Simulation summary

PBEsol run on Cs2TeCl4I2 (space group I4/m) finished: Θ_D (elastic) = 113.7 K
PET-MAD-S 1.6+D3(BJ) (machine-learned potential) run on InGaSe2Te2 (space group P1) finished: Θ_D (elastic) = 177.4 K
LDA run on CsRbAu2S4 (space group P4/m) finished: Θ_D (elastic) = 182.4 K
PBEsol run on Y2Ga3 (space group Cmcm) finished: Θ_D (elastic) = 353.5 K
PBEsol run on Rb2BaMgSb2 (space group P-4m2) finished: Θ_D (elastic) = 138.8 K
PBEsol run on BSi2P (space group I-42d) finished: Θ_D (elastic) = 794.8 K
HSE03+SOC run on AgCuZnSiTe4 (space group I-4) finished: Θ_D (elastic) = 209.9 K
PBEsol run on CdZn3S3Se (space group R3m) finished: Θ_D (elastic) = 288.0 K
PBEsol run on InSe (space group Pnnm) finished: Θ_D (elastic) = 195.8 K [measured: InSe (hexagonal): Debye temperature = 190 K]
PET-OMAD-S (machine-learned potential) run on SrIn (space group Cmcm) finished: Θ_D (elastic) = 190.5 K
HSE06 run on ZrCdGa2 (space group P4/mmm) finished: Θ_D (elastic) = 336.1 K
PBEsol run on CaBePH (space group P3m1) finished: Θ_D (elastic) = 685.0 K
PBEsol run on ScZrIn (space group I4mm) finished: Θ_D (elastic) = 300.0 K
PBEsol run on Lu2CrAlO6 (space group P4/mmm) (remark: not the ground state) finished: Θ_D (elastic) = 555.5 K
LDA run on SrCa3S4 (space group P4/mmm) finished: Θ_D (elastic) = 431.8 K
PBEsol run on ZrW2MoSi8 (space group Pmmm) finished: Θ_D (elastic) = 624.5 K
PBEsol run on Pd2In3Bi (space group Fmm2) finished: Θ_D (elastic) = 225.3 K
r²SCAN run on KScBi2O6 (space group R3) finished: Θ_D (elastic) = 350.8 K
PET-MAD-S 1.6 (machine-learned potential) run on Al2AsSb (space group Pmm2) finished: Θ_D (elastic) = 322.3 K
PBEsol run on Ca2CdTe3 (space group P-3m1) finished: Θ_D (elastic) = 216.9 K
rVV10 run on CsVOBr3Cl (space group P1) finished: Θ_D (elastic) = 130.4 K
LDA run on LaYO2H2 (space group P-4m2), 1 + 1 superlattice finished: Θ_D (elastic) = 494.8 K
PBEsol run on LaNiZnSi (space group R3m) finished: Θ_D (elastic) = 315.4 K
PBEsol run on AlInB4 (space group Pmma), 2 + 2 superlattice finished: Θ_D (elastic) = 603.3 K
PBEsol run on Tl2PbGeBr6 (space group R3) finished: Θ_D (elastic) = 106.8 K
PET-OMAD-S (machine-learned potential) run on InAl5Sb6 (space group C222) finished: Θ_D (elastic) = 264.6 K
PBEsol run on Y2GeSb (space group Cmcm) finished: Θ_D (elastic) = 292.2 K
LDA run on NaRhSe2 (space group R-3m) finished: Θ_D (elastic) = 274.9 K
r²SCAN run on MgSO4 (space group Cmcm), at 5 GPa finished: Θ_D (elastic) = 693.9 K
PBEsol run on Cu2CdSiTe4 (space group Aem2) finished: Θ_D (elastic) = 191.2 K
PBEsol run on NaAgPbCdCl6 (space group R3) finished: Θ_D (elastic) = 159.7 K
PBEsol run on Au5Ag4In2 (space group Pbam) finished: Θ_D (elastic) = 167.4 K